{"compound": "Li2LaBiSe2S2", "space_group": "P2/m", "method": "LDA", "remark": "doubtful: the cell and its end members may not have kept one structure", "formation energy referenced to the P2/m phases of Li2LaBiSe4 and Li2LaBiS4 [meV atom⁻¹]": 20.56}